Calculated properties

Formula & Space group & Case & Functional & Linear specific heat coefficient γ [mJ/(mol K²)] \\
\hline
HfVSe2Te2 & No. 156 & at 1.5 GPa & PBEsol+DMFT & 38.502 \\
Ta2VFe & No. 123 & (110) surface, 6.5 Å film & PBEsol+DMFT & 25.668 \\
NdRh2Cd & No. 51 & - & PBEsol+DMFT & 9.412 \\
V4CN & No. 164 & on the lattice of Ta4CN & PBEsol+DMFT & 15.006 \\